{"compound": "CdScTe", "space_group": "P4/nmm", "method": "r2SCAN+rVV10", "unit cell volume (6 atoms) [Å³]": 145.6, "volume per atom [Å³]": 24.27}
{"compound": "C4H3ClN2", "space_group": "No. 14", "method": "PET-MAD-S 1.6+D3(BJ) (machine-learned potential)", "unit cell volume (Z = 4) [Å³]": 460.3}
{"compound": "Cs4O4Sn", "space_group": "No. 15", "method": "MACE-MPA-0 (machine-learned potential)", "unit cell volume [Å³]": 985.2, "number of atoms in the cell": 36}
{"compound": "GeHf3Sn2", "space_group": "No. 156", "method": "r²SCAN", "unit cell volume [Å³]": 150.0, "number of formula units Z": 1}
{"compound": "CGaTaTi", "space_group": "No. 164", "method": "HSE", "unit cell volume [Å³]": 110.5, "number of formula units Z": 2}
{"compound": "B2 ZnPd", "space_group": "Pm-3m", "method": "GGA-PBEsol", "unit cell volume [Å³]": 27.35, "number of atoms in the cell": 2}
{"compound": "ordered ScSb0.2P0.8", "space_group": "No. 71", "method": "GGA-PBEsol", "unit cell volume [Å³]": 386.3, "number of atoms in the cell": 20, "volume per atom [Å³]": 19.31}
{"compound": "B3O6Sb", "space_group": "No. 5", "method": "r2SCAN+D4", "unit cell volume [Å³]": 214.2, "number of atoms in the cell": 20, "volume per atom [Å³]": 10.71}
{"compound": "Ga2LaPd2", "space_group": "No. 139", "method": "GGA-PBEsol", "unit cell volume (10 atoms) [Å³]": 191.6}
{"compound": "RhTa5", "space_group": "No. 12", "method": "r2SCAN+rVV10", "unit cell volume (12 atoms) [Å³]": 204.5, "volume per atom [Å³]": 17.04}
{"compound": "CSc2SiY", "space_group": "No. 123", "method": "MACE-MPA-0 (machine-learned potential)", "unit cell volume [Å³]": 94.35, "number of formula units Z": 1, "volume per atom [Å³]": 18.87}
{"compound": "CrNbRuSe6", "space_group": "No. 20", "method": "r2SCAN+rVV10", "unit cell volume (Z = 4) [Å³]": 778.3}
{"compound": "YTi2N3", "space_group": "I4/mmm", "method": "r2SCAN+SOC", "unit cell volume (12 atoms) [Å³]": 135.4, "volume per atom [Å³]": 11.28}
{"compound": "Re2SSe3", "space_group": "No. 164", "method": "r2SCAN+rVV10", "unit cell volume [Å³]": 232.4, "number of formula units Z": 2}
{"compound": "CsGe2La5Te4", "space_group": "No. 164", "method": "r²SCAN", "unit cell volume [Å³]": 437.0, "number of atoms in the cell": 12}
{"compound": "Al4LaNi2Zn", "space_group": "No. 71", "method": "revTPSS", "unit cell volume (Z = 2) [Å³]": 265.3}
{"compound": "Ga3NiRh2Zr3", "space_group": "No. 189", "method": "HISS", "unit cell volume (Z = 1) [Å³]": 146.0}
{"compound": "NbCoGa5", "space_group": "P4/mmm", "method": "r²SCAN", "unit cell volume [Å³]": 106.0, "number of formula units Z": 1}
{"compound": "inverse spinel Mg2O4Ti", "space_group": "No. 74", "method": "GGA-PBEsol", "unit cell volume (28 atoms) [Å³]": 299.7}
{"compound": "BaSi2", "space_group": "P6/mmm", "method": "AM05", "unit cell volume (Z = 1) [Å³]": 72.92}
{"compound": "InN2Sc", "space_group": "No. 166", "method": "PET-MAD-S 1.6+D3(BJ) (machine-learned potential)", "unit cell volume (hexagonal axes) [Å³]": 141.2, "number of formula units Z": 3}
{"compound": "Ti5Ge3", "space_group": "P63/mcm", "method": "rVV10", "unit cell volume [Å³]": 262.2, "number of formula units Z": 2, "volume per atom [Å³]": 16.39}
{"compound": "As4Ge2Sr3", "space_group": "No. 14", "method": "r2SCAN+rVV10", "unit cell volume [Å³]": 977.4, "number of formula units Z": 4}
{"compound": "MoO4Ta", "space_group": "No. 12", "method": "r²SCAN", "unit cell volume [Å³]": 277.7, "number of formula units Z": 4}
{"compound": "Ge5N8Si", "space_group": "No. 6", "method": "PET-OMat-S (machine-learned potential)", "unit cell volume [Å³]": 172.7, "number of formula units Z": 1, "volume per atom [Å³]": 12.33}
{"compound": "Cl6ScSrTl", "space_group": "No. 163", "method": "r2SCAN+rVV10", "unit cell volume (18 atoms) [Å³]": 553.9}
{"compound": "Ag5Au4Sn3", "space_group": "No. 156", "method": "PET-OMat-S (machine-learned potential)", "unit cell volume (Z = 1) [Å³]": 237.6}
{"compound": "FeNi4Pd3", "space_group": "No. 71", "method": "r²SCAN", "unit cell volume (Z = 2) [Å³]": 200.5}
{"compound": "Al2CuNi3", "space_group": "No. 156", "method": "r²SCAN", "unit cell volume [Å³]": 70.87, "number of formula units Z": 1}
{"compound": "CoCu", "space_group": "No. 59", "method": "PET-OMat-S (machine-learned potential)", "unit cell volume (4 atoms) [Å³]": 45.34}
{"compound": "Al2Ni4SnY", "space_group": "No. 12", "method": "r²SCAN", "unit cell volume (Z = 2) [Å³]": 248.9}
{"compound": "AlB2-type B2Mg", "space_group": "No. 191", "method": "r2SCAN+rVV10", "unit cell volume (Z = 1) [Å³]": 28.56}